DFT results

Task: estimate the PBEsol+DMFT result for hexagonal Y$_{2}$Co$_{3}$Ge (P6$_{3}$/mmc).
Answer: electronic specific heat coefficient C$_{el}$/T 28.512 mJ/(mol K²)

Q: What does PBEsol+DMFT give for tetragonal FeCo$_{4}$Al$_{5}$ (P4/mmm)?
A: The electronic specific heat coefficient C$_{el}$/T is 14.49 mJ/(mol K²).

Task: estimate the PBEsol+DMFT result for orthorhombic Ni$_{5}$Sb (Cmmm).
Answer: electronic specific heat coefficient C$_{el}$/T 24.402 mJ/(mol K²)

Q: What does PBEsol+DMFT give for Na2CuSbS4 (Amm2) (+1.5% biaxial strain in the (001) plane)?
A: The electronic specific heat coefficient C$_{el}$/T is 9.328 mJ/(mol K²).